## CeZn$_2$Al$_2$ (I4/mmm, no. 139)
DFT (r2SCAN) results
hull distance: 0.0 meV atom⁻¹
crystal binding energy relative to isolated atoms: 3.29 eV per atom
electronic density of states at the Fermi level N(E$_F$): 0.34 per eV per atom
unrenormalized Sommerfeld coefficient γ$_0$: 4.05 mJ/(mol K²)
crystallographic density D$_x$: 5.62 g/cm^3

## amorphous La53Ti47 oxide
r2SCAN+rVV10 results
remark: a learned potential made the glass
vibrational entropy at 300 K: 2.61 k_B per atom
zero-point energy per atom: 62.8 meV atom⁻¹

## Cu$_3$SeS (P6$_3$mc, no. 186)
DFT (r2SCAN) results
hull distance: 51 meV atom⁻¹
crystal binding energy relative to isolated atoms: 3.61 eV per atom
electronic density of states at the Fermi level N(E$_F$): 0.57 per eV per atom
unrenormalized Sommerfeld coefficient γ$_0$: 6.70 mJ/(mol K²)
crystallographic density D$_x$: 5.93 g/cm^3

## CaYNiO$_4$ (I4mm, no. 107)
r2SCAN+U results
hull distance: 59 meV atom⁻¹
electronic density of states at the Fermi level N(E$_F$): 0.12 per eV per atom
unrenormalized Sommerfeld coefficient γ$_0$: 2.03 mJ/(mol K²)
crystallographic density D$_x$: 5.19 g/cm^3

## NiAsO$_4$ (I4$_1$md, no. 109)
PBEsol+DMFT results
Sommerfeld coefficient: 24.108 mJ/(mol K²)

## CrNbS$_5$ (P2$_1$/m, no. 11)
r2SCAN+rVV10 results
hull distance: 4 meV atom⁻¹
crystal binding energy relative to isolated atoms: 4.63 eV per atom
electronic density of states at the Fermi level N(E$_F$): 0.25 per eV per atom
unrenormalized Sommerfeld coefficient γ$_0$: 4.06 mJ/(mol K²)
crystallographic density D$_x$: 3.86 g/cm^3

## Ag$_5$Au$_2$Zn$_4$ (C2/m, no. 12)
DFT (r2SCAN) results
hull distance: 27 meV atom⁻¹
crystal binding energy relative to isolated atoms: 2.55 eV per atom
electronic density of states at the Fermi level N(E$_F$): 0.24 per eV per atom
unrenormalized Sommerfeld coefficient γ$_0$: 6.2 mJ/(mol K²)
crystallographic density D$_x$: 11.2 g/cm^3
SOC-corrected formation energy: -0.092 eV per atom

## anti-rutile dititanium nitride (Ti2N)
PBEsol+DMFT results
Sommerfeld coefficient: 4.575 mJ/(mol K²)